DFT results

We ran r2SCAN on Sr2Rh12Sn7 (#174) and found that its energy above hull is 36 meV/atom, its cohesive energy is 4.83 eV/atom, its states at Fermi level is 0.61 per eV per atom, its unenhanced Sommerfeld coefficient is 30.2 mJ/(mol K²), its density is 9.55 g/cm³ and its formation energy with spin-orbit coupling is -0.464 eV/atom.
When Nb5VRu2 (#139) is calculated with r2SCAN, the energy above hull is 21 meV/atom, the cohesive energy is 6.42 eV/atom, the states at Fermi level is 0.53 per eV per atom, the unenhanced Sommerfeld coefficient is 9.92 mJ/(mol K²) and the density is 9.21 g/cm³.
We ran r2SCAN on Ce2Si7 (#65) and found that its energy above hull is 150 meV/atom, its cohesive energy is 4.81 eV/atom, its states at Fermi level is 0.76 per eV per atom, its unenhanced Sommerfeld coefficient is 16.11 mJ/(mol K²) and its density is 5.10 g/cm³.
We ran r2SCAN on BaCrCdH6 (#187) and found that its energy above hull is 85 meV/atom, its cohesive energy is 2.50 eV/atom, its states at Fermi level is 0.15 per eV per atom, its unenhanced Sommerfeld coefficient is 3.15 mJ/(mol K²) and its density is 4.74 g/cm³.
When Ca6Au5Ga (#71) is calculated with r2SCAN, the energy above hull is 46 meV/atom, the cohesive energy is 3.46 eV/atom, the states at Fermi level is 0.57 per eV per atom, the unenhanced Sommerfeld coefficient is 16.0 mJ/(mol K²), the density is 7.60 g/cm³ and the formation energy with spin-orbit coupling is -0.758 eV/atom.
We ran r2SCAN on TiCoPd2 (#123) and found that its energy above hull is 83 meV/atom, its cohesive energy is 4.83 eV/atom, its states at Fermi level is 0.46 per eV per atom, its unenhanced Sommerfeld coefficient is 4.32 mJ/(mol K²) and its density is 9.59 g/cm³.
We ran r2SCAN on Ba2Pt4InAs3 (P-4m2) and found that its energy above hull is 136 meV/atom, its cohesive energy is 4.58 eV/atom, its states at Fermi level is 0.58 per eV per atom, its unenhanced Sommerfeld coefficient is 13.7 mJ/(mol K²), its density is 10.64 g/cm³ and its formation energy with spin-orbit coupling is -0.775 eV/atom.
When Ta2PdSe7 (#12) is calculated with r²SCAN+rVV10, the energy above hull is 9 meV/atom, the cohesive energy is 4.71 eV/atom, the states at Fermi level is 0.10 per eV per atom, the unenhanced Sommerfeld coefficient is 2.3 mJ/(mol K²), the density is 7.57 g/cm³ and the formation energy with spin-orbit coupling is -0.698 eV/atom.